First-principles data

crystal & space group & method & result \\
\hline
monoclinic Li₇Ni₂Rh₅B₄ (lithium nickel rhodium boride) & C2/m & r2SCAN & volume of the conventional unit cell 425.9 Å³; number of formula units Z 2 \\
tetragonal intermetallic Zr₅FeSn₂ & I4/mcm & r2SCAN+rVV10 & volume of the conventional unit cell 678.1 Å³; number of atoms in the cell 32 \\
NaCl-type sodium hydride & - & r2SCAN & volume of the conventional unit cell 110.3 Å³; number of formula units Z 4 \\
hexagonal intermetallic Ag₄AlIn₃ & P-6m2 & PBE & volume of the conventional unit cell 163.2 Å³; number of formula units Z 1 \\
tetragonal CrTi₂Te₂ (chromium titanium telluride) & I4/mmm & r2SCAN & volume of the conventional unit cell 224.0 Å³; number of atoms in the cell 10 \\
tetragonal lead aluminate & I-4 & PBE & volume of the conventional unit cell 215.2 Å³; number of formula units Z 2; volume per atom 15.37 Å³ \\
CdBePH & P3m1 & PBEsol & volume of the conventional unit cell (Z = 1) 51.53 Å³ \\
PdNiCuSi & I-4m2 & HSE12 & volume of the conventional unit cell (Z = 2) 96.28 Å³ \\
monoclinic sodium cyanamide & C2/m & PBEsol & volume of the conventional unit cell 128.3 Å³; number of atoms in the cell 10 \\
tetragonal TiGe₂N₄ & I-42d & r2SCAN & volume of the conventional unit cell 330.7 Å³; number of atoms in the cell 28 \\
Mo3VSe5Te3 & Pm & rev-vdW-DF2 & volume of the conventional unit cell (12 atoms) 267.2 Å³ \\
cubic cesium manganese trifluoride & Pm-3m & r2SCAN+U & volume of the conventional unit cell 81.35 Å³; number of atoms in the cell 5 \\
trigonal Ti₃MoAl₂C₂ (titanium molybdenum aluminum carbide) & P3m1 & r2SCAN & volume of the conventional unit cell 108.7 Å³; number of formula units Z 1 \\
Mn3V3O8 & C2/m & r2SCAN & volume of the conventional unit cell (Z = 2) 306.6 Å³ \\
monoclinic Cs₂BaCd₂O₄ (cesium barium cadmium oxide) & C2/m & HSE06 & volume of the conventional unit cell (Z = 2) 409.7 Å³ \\
monoclinic intermetallic CrFe₃PtNi & Pm & MACE-MPA-0 (machine-learned potential) & volume of the conventional unit cell 74.78 Å³; number of formula units Z 1 \\
tetragonal K₄PtNiH₄ (potassium platinum nickel hydride) & P4/mmm & MACE-MPA-0 (machine-learned potential) & volume of the conventional unit cell 212.1 Å³; number of atoms in the cell 10; volume per atom 21.21 Å³ \\
Au2BiP2 & C2/m & r2SCAN & volume of the conventional unit cell 446.6 Å³; number of atoms in the cell 20; volume per atom 22.33 Å³ \\
monoclinic GeSi₂N₄ & P2₁/m & LDA & volume of the conventional unit cell 153.5 Å³; number of atoms in the cell 14 \\
Chevrel-phase lanthanum molybdenum sulfide & - & r2SCAN & volume of the conventional unit cell (hexagonal axes, Z = 3) 846.4 Å³ \\
rhombohedral RuPoBr₆ & R-3m & r2SCAN+rVV10 & volume of the conventional unit cell (hexagonal axes, Z = 3) 914.9 Å³ \\
tetragonal Ba₂IrSbN & P4/mmm & r2SCAN+rVV10 & volume of the conventional unit cell (Z = 1) 136.4 Å³; volume per atom 27.28 Å³ \\
La4PtAu2Pb & Cm & r2SCAN & volume of the conventional unit cell (32 atoms) 918.4 Å³ \\
cubic Ba₂AuAs (barium gold arsenide) & Fm-3m & PBEsol & volume of the conventional unit cell 484.7 Å³; number of atoms in the cell 16; volume per atom 30.29 Å³ \\